Simulation summary

Calculations on rhombohedral Cu3TeS3Cl (No. 160) with r2SCAN yield a net magnetic moment of 0.00 μB/atom.
Calculations on tetragonal FeCoP (No. 129) with r2SCAN yield an electrons per atom (filled shells, Fe 3d) of 6.7, a band centre from the Fermi level (filled shells, Fe 3d) of -2.93 eV, an electrons per atom (filled shells, Co 3d) of 8.0, a band centre from the Fermi level (filled shells, Co 3d) of -2.44 eV, an electrons per atom (filled shells, P 3p) of 3.8 and a band centre from the Fermi level (filled shells, P 3p) of -5.76 eV.
Calculations on hexagonal Sr3GaN3 (No. 176) with HSE06 + SOC yield a undoped carriers of each sign (900 K) of 1.7e+16 per cm³.
Calculations on monoclinic Li3BrICl (No. 9) (-0.75% biaxial strain parallel to (100)) with GW (G₀W₀@r²SCAN) yield a computed smallest direct gap of 7.006 eV.
With r²SCAN+U+rVV10, we obtain for trigonal TlFe2Br6Cl2 (No. 147) a sizes of spin moments (with spin-orbit coupling, Tl) of 0.20 μB, a sizes of spin moments (with spin-orbit coupling, Fe) of 3.76 μB, a sizes of spin moments (with spin-orbit coupling, Cl) of 0.19 μB and a net spin moment (with spin-orbit coupling) of 9.00 μB per formula unit.
With r2SCAN, we obtain for trigonal Na5Al(PO4)2F2 (No. 147) an isochoric specific heat at 298 K of 0.882 J/(g K).
With PBEsol, we obtain for Ti2Zn3Ga (Pmm2) a longitudinal speed of sound in a polycrystal of 5.861 km/s, a transverse speed of sound in a polycrystal of 3.503 km/s and an elastic Debye temperature of 471.1 K.
Calculations on monoclinic Cs3Ce2YSe6 (No. 12) with r²SCAN+rVV10 yield an energy above hull of 3 meV/atom, a cohesive energy of 4.66 eV/atom and a density of 5.06 g/cm³.